Simulation summary

Formula	Symmetry	Theory	Volume of the unit cell [Å³]	Number of atoms in the cell
MgHfIrIn	F-43m	r2SCAN	282.9	16